Computed values

## zirconium disulfide (ZrS2) (P21/m, No. 11)
r2SCAN shifted to the HSE06 gap results
calculated absorption onset energy minus bandgap: 0.37 eV
direct optical absorption onset E_onset at 10 μm⁻¹: 2.43 eV
coefficient of direct absorption for 589 nm light: 0.14 per μm
ideal PCE at 0.5 μm absorber thickness (direct transitions only): 15.3 %

## C10H6Br2N4 (P-1, No. 2)
optB88-vdW results
calculated energy band gap: 1.61 eV

## CdGaPS (R3m), Li on Cd's site, in the growth that favours it most
r2SCAN with HSE06 band edges results
remark: further charges may be stable
E_form at the VBM (q = 0): 1.10 eV
E_form at the VBM (q = -1): 1.48 eV

## YScSe3 (C2/m, No. 12)
HSE06 hybrid DFT results
calculated energy band gap: 1.44 eV

## MgPd6Cu5 (Immm)
r2SCAN meta-GGA results
shortest Pd–Cu distance: 2.57 angstrom
shortest Mg–Pd distance: 2.63 angstrom

## V3Pd (Cmmm, No. 65)
r2SCAN meta-GGA results
bulk modulus under hydrostatic loading: 125 GPa

## Li2MgCdP2 (P-4m2)
r2SCAN meta-GGA results
V/N: 18.4 Å3/atom

## La2Pd3Zn2 (C2/m, No. 12)
r2SCAN meta-GGA results
DOS at EF: 0.57 per eV per atom

## CuGeAsTe (R3m, No. 160)
PBEsol with spin–orbit coupling results
plasma energy ħω_p: 2.7 eV
vF,rms: 0.49 ×10⁶ m/s
spin-summed Fermi-level DOS: 0.28 per eV per atom
λep: 0.31
transport e-ph coupling strength (λtr): 0.35
phonon energy at 50% of the integrated transport EPC strength λtr: 9.9 meV

## W4Cr9 (R-3m, No. 166)
r2SCAN meta-GGA results
DOS(EF) (with SOC): 0.61 per eV per atom
E_coh (SOC): 4.50 eV per atom

## apatite-type NaSr3Y(PO4)3F (P-3, No. 147)
r2SCAN shifted to the HSE06 gap results
ordinary refractive index at 589 nm: 1.66
refractive index along the c axis at 589 nm: 1.65

## PdF2-type cobalt fluoride, temperature: 300 K
r2SCAN+U results
cubic-to-harmonic force ratio in percent at classical thermal displacements: 20
% of heat-carrying phonon scattering from 4ph processes: 7
percentage of lattice thermal conductivity from wave-like tunnelling: 9

## gallium phosphate (GaPO4) (I-4, No. 82)
r2SCAN meta-GGA results
ρ_calc: 3.07 g/cc
E_hull (compound itself excluded from the hull): 7 meV/atom
E_coh: 5.21 eV per atom
measured: GaPO4 (α-quartz homeotype, P3121): density = 3.57 g/cm³ (single crystal, 298 K)

## wurtzite AlN (P63mc), Co on Al's site, in the growth that favours it most
r2SCAN with HSE06 band edges results
E_form at the VBM (q = +2): 0.80 eV
E_form at the VBM (q = +1): 1.34 eV
E_form at the VBM (q = 0): 2.55 eV
E_form at the VBM (q = -1): 5.05 eV
E_form at the VBM (q = -2): 10.45 eV

## Ca2Ta2O6F (Fd-3m, No. 227)
r2SCAN+rVV10, from the Fermi surface results
⟨ωp⟩: 0.58 eV

## In2S3 (Pbam)
r2SCAN meta-GGA results
r2SCAN Eg w/o SOC: 1.65 eV
measured: In2S3 (β, I41/amd): band gap = 2.0 eV (direct)

## Ba2Sr2PdAu2 (C2/m, No. 12)
r2SCAN meta-GGA results
DOS at EF: 0.60 per eV per atom

## Mg5Au4Zn (P4/mmm)
r2SCAN meta-GGA results
DOS(EF) (with SOC): 0.27 per eV per atom

## V5WMn6 (Cmmm)
r2SCAN meta-GGA results
ρλ figure of merit along the worst transport axis: 11.9 ×10⁻¹⁶ Ω m²
spin polarization of the current: 37 %

## ordered In0.4Al0.6N (R3m, No. 160), +2% (0001) biaxial strain
r2SCAN+D3(BJ) results
low-frequency dielectric constant: 10.1

## K3Na2LiTeO6 (Cc, No. 9), electrons as charge carriers
HSE06 with spin–orbit coupling results
maximum S²σ/τ at 300 K: 2.8 ×10¹⁰ W/(m K² s)
maximum S²σ/τ at 600 K: 7.7 ×10¹⁰ W/(m K² s)
maximum S²σ/τ at 900 K: 14 ×10¹⁰ W/(m K² s)

## GaN (10-10) with a Pd3B overlayer
r2SCAN with HSE06 band edges results
remark: this method failed its lab check
n-type Schottky barrier height: 1.00 eV
p-type Schottky barrier height: 2.15 eV

## Hf2CSb(11-20) surface (P63/mmc, No. 194), thickness t = 5.1 Å
HSE06 hybrid DFT results
remark: doubtful: it includes the strain energy of another functional's geometry
surface energy σ: 1.91 J/m²

## Ag2SnSe2S (Cmc21, No. 36)
HSE06 with spin–orbit coupling results
intrinsic carrier density at 600 K: 1.2e+16 per cm³
intrinsic carrier density at 900 K: 3.1e+17 per cm³

## scheelite gadolinium niobate(101) surface, top layer GdO, then O, from the bulk band edges
HSE06 hybrid DFT results
surface electron affinity: 0.96 eV

## KTlPaCl6 (P-31c, No. 163)
r2SCAN+rVV10 results
protactinium 5f occupation number per atom: 1.8
Pa 5f-band center vs. VBM (occupied states): -1.59 eV
chlorine 3p occupation number per atom: 5.4
Cl 3p-band center vs. VBM (occupied states): -4.05 eV

## zircon-type scandium vanadate
HSE06 hybrid DFT results
BTE-calculated κ_latt in the direction of easiest heat flow at 300 K (DFT-HSE06): 3.57 W/m·K

## BiSeAt (P3m1, No. 156)
HSE06 hybrid DFT results
calculated direct band gap: 1.93 eV
calculated band gap with SOC: 0.32 eV
calculated minimum direct band gap with spin-orbit coupling: 0.38 eV

## Sr3Cu4Ag2 (C2/m, No. 12)
r2SCAN meta-GGA results
shortest Cu–Cu distance: 2.40 angstrom
shortest Cu–Ag distance: 2.60 angstrom
shortest Sr–Cu distance: 3.20 angstrom

## Ho2Ni2In (P4/mbm)
r2SCAN meta-GGA results
volume-normalized absorption cross section of a small nanosphere in water (400–700 nm): 18 μm²/μm³
volume-normalized absorption cross section of a small nanosphere in water (700–1350 nm): 5.3 μm²/μm³

## VAu4 (I4/m, No. 87), neutral vanadium vacancy, V-rich limit
r2SCAN meta-GGA results
E_f (unrelaxed): 0.85 eV
change in total magnetization: 2.7 μB

## antimony triselenide (Sb2Se3) (R-3c, No. 167)
r2SCAN+rVV10 results
heat of formation: -0.17 eV per atom
measured: Sb2Se3 (orthorhombic, Pnma): formation enthalpy = -127.6 kJ/mol (298 K)